DFT results

Calculations on Sc4Mg5Ni2 (P2/m) with DFT (r2SCAN) yield a plasma energy ħω_p of 3.33 eV, a r.m.s. Fermi speed of 3.57 ×10⁵ m/s, a ρλ of 17.5 ×10⁻¹⁶ Ω m², a lowest plasma frequency ω$_p$ of 2.99 eV, a maximum plasma frequency of 3.69 eV and a resistivity–mean free path product along the best axis of 14.7 ×10⁻¹⁶ Ω m².
With DFT (r2SCAN), we obtain for tetragonal O$_5$Sb$_5$Sm$_9$ (P4/n) a plasma energy ħω_p of 2.14 eV, a r.m.s. Fermi speed of 4.13 ×10⁵ m/s, a ρλ of 48.2 ×10⁻¹⁶ Ω m², a lowest plasma frequency ω$_p$ of 1.08 eV, a maximum plasma frequency of 2.51 eV and a resistivity–mean free path product along the best axis of 36.2 ×10⁻¹⁶ Ω m².
Calculations on Ti2PSe (R3m) with DFT (r2SCAN) yield a plasma energy ħω_p of 4.02 eV, a r.m.s. Fermi speed of 3.97 ×10⁵ m/s, a ρλ of 12.3 ×10⁻¹⁶ Ω m², a lowest plasma frequency ω$_p$ of 3.88 eV, a maximum plasma frequency of 4.29 eV and a resistivity–mean free path product along the best axis of 10.7 ×10⁻¹⁶ Ω m².
With DFT (r2SCAN), we obtain for orthorhombic Co$_3$Pt$_2$V$_3$ (Pmmm) a plasma energy ħω_p of 3.98 eV, a r.m.s. Fermi speed of 3.19 ×10⁵ m/s, a ρλ of 10.9 ×10⁻¹⁶ Ω m², a lowest plasma frequency ω$_p$ of 3.59 eV, a maximum plasma frequency of 4.37 eV and a resistivity–mean free path product along the best axis of 10.2 ×10⁻¹⁶ Ω m².
With r2SCAN+rVV10, we obtain for CaSn2Sb2 (Cmcm) a plasma energy ħω_p of 3.62 eV, a r.m.s. Fermi speed of 6.53 ×10⁵ m/s, a ρλ of 30.0 ×10⁻¹⁶ Ω m², a lowest plasma frequency ω$_p$ of 1.67 eV, a maximum plasma frequency of 4.32 eV and a resistivity–mean free path product along the best axis of 23.1 ×10⁻¹⁶ Ω m².
Calculations on orthorhombic Ag$_6$MgZn$_6$ (Immm) with DFT (r2SCAN) yield a plasma energy ħω_p of 5.98 eV, a r.m.s. Fermi speed of 9.17 ×10⁵ m/s, a ρλ of 13.3 ×10⁻¹⁶ Ω m², a lowest plasma frequency ω$_p$ of 5.47 eV, a maximum plasma frequency of 6.27 eV and a resistivity–mean free path product along the best axis of 12.6 ×10⁻¹⁶ Ω m².
With DFT (r2SCAN), we obtain for tetragonal Bi$_2$Ti$_4$Zn (I4/mcm) a plasma energy ħω_p of 2.04 eV, a r.m.s. Fermi speed of 2.21 ×10⁵ m/s, a ρλ of 30.0 ×10⁻¹⁶ Ω m², a lowest plasma frequency ω$_p$ of 1.60 eV, a maximum plasma frequency of 2.72 eV and a resistivity–mean free path product along the best axis of 21.3 ×10⁻¹⁶ Ω m².
Calculations on hexagonal InLuPt (P-62m) with DFT (r2SCAN) yield a plasma energy ħω_p of 4.11 eV, a r.m.s. Fermi speed of 4.47 ×10⁵ m/s, a ρλ of 15.1 ×10⁻¹⁶ Ω m², a lowest plasma frequency ω$_p$ of 3.31 eV, a maximum plasma frequency of 5.36 eV and a resistivity–mean free path product along the best axis of 9.15 ×10⁻¹⁶ Ω m².
Calculations on rhombohedral Ba$_2$Ga$_6$PdPt (R-3m) with DFT (r2SCAN) yield a plasma energy ħω_p of 2.39 eV, a r.m.s. Fermi speed of 4.65 ×10⁵ m/s, a ρλ of 44.6 ×10⁻¹⁶ Ω m², a lowest plasma frequency ω$_p$ of 2.35 eV, a maximum plasma frequency of 2.46 eV and a resistivity–mean free path product along the best axis of 43.0 ×10⁻¹⁶ Ω m².
With DFT (r2SCAN), we obtain for hexagonal AgAl$_3$Sc$_3$Sn$_2$ (P-62m) a plasma energy ħω_p of 3.41 eV, a r.m.s. Fermi speed of 4.49 ×10⁵ m/s, a ρλ of 19.5 ×10⁻¹⁶ Ω m², a lowest plasma frequency ω$_p$ of 2.74 eV, a maximum plasma frequency of 3.71 eV and a resistivity–mean free path product along the best axis of 16.8 ×10⁻¹⁶ Ω m².
With DFT (r2SCAN), we obtain for orthorhombic Ge$_2$Ir$_4$Si$_2$Zr$_3$ (Immm) a plasma energy ħω_p of 3.40 eV, a r.m.s. Fermi speed of 3.53 ×10⁵ m/s, a ρλ of 17.4 ×10⁻¹⁶ Ω m², a lowest plasma frequency ω$_p$ of 2.59 eV, a maximum plasma frequency of 4.34 eV and a resistivity–mean free path product along the best axis of 11.7 ×10⁻¹⁶ Ω m².
With r2SCAN+rVV10, we obtain for cubic Bi$_4$Rh$_4$Sr$_3$ (I-43m) a plasma energy ħω_p of 1.83 eV, a r.m.s. Fermi speed of 2.95 ×10⁵ m/s, a ρλ of 45.0 ×10⁻¹⁶ Ω m² and a spin polarization of the current of 97 %.
With DFT (r2SCAN), we obtain for monoclinic Ir$_3$Ni$_7$ (C2/m) a plasma energy ħω_p of 4.19 eV, a r.m.s. Fermi speed of 2.54 ×10⁵ m/s, a ρλ of 8.68 ×10⁻¹⁶ Ω m², a lowest plasma frequency ω$_p$ of 3.28 eV, a maximum plasma frequency of 4.79 eV and a resistivity–mean free path product along the best axis of 7.26 ×10⁻¹⁶ Ω m².
With r2SCAN+rVV10, we obtain for orthorhombic La$_3$MgO (Pmmm) a plasma energy ħω_p of 3.59 eV, a r.m.s. Fermi speed of 3.90 ×10⁵ m/s, a ρλ of 15.7 ×10⁻¹⁶ Ω m², a lowest plasma frequency ω$_p$ of 3.20 eV, a maximum plasma frequency of 4.05 eV and a resistivity–mean free path product along the best axis of 12.5 ×10⁻¹⁶ Ω m².
With DFT (r2SCAN), we obtain for Sc5MgRu6 (Immm) a plasma energy ħω_p of 5.11 eV, a r.m.s. Fermi speed of 4.11 ×10⁵ m/s, a ρλ of 8.79 ×10⁻¹⁶ Ω m², a lowest plasma frequency ω$_p$ of 4.43 eV, a maximum plasma frequency of 6.16 eV and a resistivity–mean free path product along the best axis of 6.57 ×10⁻¹⁶ Ω m².
With DFT (r2SCAN), we obtain for rhombohedral SeY$_2$Zn$_2$ (R-3m) a plasma energy ħω_p of 3.98 eV, a r.m.s. Fermi speed of 4.19 ×10⁵ m/s, a ρλ of 14.2 ×10⁻¹⁶ Ω m², a lowest plasma frequency ω$_p$ of 3.45 eV, a maximum plasma frequency of 4.23 eV and a resistivity–mean free path product along the best axis of 13.0 ×10⁻¹⁶ Ω m².
With r2SCAN+rVV10, we obtain for monoclinic Se$_6$Ta$_2$W (C2/m) a plasma energy ħω_p of 1.71 eV, a r.m.s. Fermi speed of 3.00 ×10⁵ m/s, a ρλ of 54.8 ×10⁻¹⁶ Ω m², a lowest plasma frequency ω$_p$ of 0.90 eV, a maximum plasma frequency of 2.48 eV and a resistivity–mean free path product along the best axis of 28.1 ×10⁻¹⁶ Ω m².
Calculations on Tl3UNp3S8 (R-3m) with r2SCAN+rVV10 yield a plasma energy ħω_p of 1.10 eV, a r.m.s. Fermi speed of 2.45 ×10⁵ m/s, a ρλ of 103 ×10⁻¹⁶ Ω m², a lowest plasma frequency ω$_p$ of 0.06 eV, a maximum plasma frequency of 1.35 eV and a resistivity–mean free path product along the best axis of 69.1 ×10⁻¹⁶ Ω m².
With DFT (r2SCAN), we obtain for tetragonal AgIr$_3$Y$_4$ (P4/mmm) a plasma energy ħω_p of 4.64 eV, a r.m.s. Fermi speed of 5.90 ×10⁵ m/s, a ρλ of 14.6 ×10⁻¹⁶ Ω m², a lowest plasma frequency ω$_p$ of 3.97 eV, a maximum plasma frequency of 4.95 eV and a resistivity–mean free path product along the best axis of 12.6 ×10⁻¹⁶ Ω m².
With r2SCAN+rVV10, we obtain for Ba2IrS (P21/m) a plasma energy ħω_p of 1.70 eV, a r.m.s. Fermi speed of 4.01 ×10⁵ m/s, a ρλ of 70.9 ×10⁻¹⁶ Ω m², a lowest plasma frequency ω$_p$ of 0.47 eV, a maximum plasma frequency of 2.75 eV and a resistivity–mean free path product along the best axis of 28.5 ×10⁻¹⁶ Ω m².
Calculations on SrAg3Au2 (P6/mmm) with DFT (r2SCAN) yield a plasma energy ħω_p of 6.64 eV, a r.m.s. Fermi speed of 10.5 ×10⁵ m/s, a ρλ of 12.2 ×10⁻¹⁶ Ω m², a lowest plasma frequency ω$_p$ of 5.50 eV, a maximum plasma frequency of 8.48 eV and a resistivity–mean free path product along the best axis of 8.33 ×10⁻¹⁶ Ω m².
Calculations on orthorhombic Ga$_4$RhSc (Cmcm) with DFT (r2SCAN) yield a plasma energy ħω_p of 4.68 eV, a r.m.s. Fermi speed of 6.81 ×10⁵ m/s, a ρλ of 16.1 ×10⁻¹⁶ Ω m², a lowest plasma frequency ω$_p$ of 3.33 eV, a maximum plasma frequency of 5.82 eV and a resistivity–mean free path product along the best axis of 10.4 ×10⁻¹⁶ Ω m².
With DFT (r2SCAN), we obtain for Ni4As3Se5 (R3) a plasma energy ħω_p of 2.36 eV, a r.m.s. Fermi speed of 2.97 ×10⁵ m/s, a ρλ of 28.5 ×10⁻¹⁶ Ω m², a lowest plasma frequency ω$_p$ of 2.20 eV, a maximum plasma frequency of 2.65 eV and a resistivity–mean free path product along the best axis of 23.8 ×10⁻¹⁶ Ω m².
Calculations on tetragonal HfMo$_2$ (I4/mmm) with DFT (r2SCAN) yield a plasma energy ħω_p of 6.10 eV, a r.m.s. Fermi speed of 6.37 ×10⁵ m/s, a ρλ of 8.70 ×10⁻¹⁶ Ω m², a lowest plasma frequency ω$_p$ of 4.07 eV, a maximum plasma frequency of 6.90 eV and a resistivity–mean free path product along the best axis of 6.84 ×10⁻¹⁶ Ω m².